Sc₃TlO (space group #221) | LAK | volume of the conventional unit cell 91.22 Å³ | number of atoms in the cell 5
strontium orthovanadate (Sr₃V₂O₈) (space group #166) | PET-MAD-S 1.6 (machine-learned potential) | unit cell volume (hexagonal axes) 547.6 Å³ | number of atoms in the cell 39
cubic rubidium hexaiodostannate(IV) | r2SCAN+rVV10 | unit cell volume (36 atoms) 1524 Å³
Cs₂CeI₆ (space group #128) | DFT (PBE) | volume of the conventional unit cell (Z = 2) 922.9 Å³
Zn3Al4Ga (space group R-3m) | r2SCAN+D3(BJ)+SOC | volume of the unit cell (hexagonal axes, Z = 3) 365.4 Å³
Co₄HfNbSi₄ (space group #65) | r2SCAN-L | cell volume V 257.9 Å³ | number of atoms in the cell 20 | volume per atom 12.90 Å³
Sn₃SiC₄ (space group #215) | PET-OMAD-S (machine-learned potential) | cell volume 114.6 Å³ | number of formula units Z 1
AlB3N3P (space group R3m) | DFT-LDA | volume of the unit cell (hexagonal axes) 199.8 Å³ | number of atoms in the cell 24